DFT results

Formula	Symmetry	Functional	Result
Nb$_{3}$Ru	Pm$\bar{3}$n	MS2	cell volume (8 atoms) 134.4 Å³
GaInAsSb	R3m	PET-OMAD-S (machine-learned potential)	volume of the conventional unit cell (hexagonal axes) 340.3 Å³; number of formula units Z 3
Mo$_{4}$V$_{5}$CrCo$_{2}$	C2/m	r2SCAN	cell volume V (Z = 2) 319.6 Å³; volume per atom 13.31 Å³
LiGe$_{2}$	R$\bar{3}$m	r2SCAN	unit cell volume (hexagonal axes) 177.6 Å³; number of formula units Z 3
TiNb2N4	Cmcm	r2SCAN	volume of the unit cell 296.5 Å³; number of atoms in the cell 28; volume per atom 10.59 Å³
Zr2NiZnAl2	C2/m	PET-OMAD-S (machine-learned potential)	volume of the conventional unit cell 197.4 Å³; number of formula units Z 2
Zn$_{2}$STe	R3m	r2SCAN+D3(BJ)	cell volume (hexagonal axes) 564.5 Å³; number of formula units Z 6
Ta2MoN3	P-62c	OFR2	unit cell volume 134.1 Å³; number of atoms in the cell 12; volume per atom 11.18 Å³